Simulation summary

| Formula | Space group | System | Theory | Result | experiment |
|---|---|---|---|---|---|
| Ta4FeRh | P4/mcc | - | r2SCAN | distance to the convex hull 108 meV atom⁻¹; E_coh per atom 7.15 eV/atom; density of states at the Fermi level 0.67 per eV per atom; unrenormalised electronic heat capacity coefficient 9.48 mJ/(mol K²); density 14.98 g/cm^3; formation energy with SOC -0.176 eV/atom | - |
| Zr2IrCo | R-3m | under +2.25% shear between [110] and [001] | PBEsol+DMFT | Sommerfeld constant 17.492 mJ/(mol K²) | - |
| TeO2 (tellurium(IV) oxide) | Pbcn | - | a learned potential, harmonic, at constant volume, without any electrons' part, on a structure that the potential relaxed and DFT didn't | harmonic vibrational heat capacity at T = 298 K using a machine-learning force field (MLFF) 56.7 J/(mol K) | TeO2 (P41212): heat capacity = 66.5 J/(mol K) (298 K) |
| MgMn6As4 | P-6m2 | - | r2SCAN | distance to the convex hull 61 meV atom⁻¹; E_coh per atom 3.35 eV/atom; density of states at the Fermi level 0.50 per eV per atom; unrenormalised electronic heat capacity coefficient 13.0 mJ/(mol K²); density 6.00 g/cm^3 | - |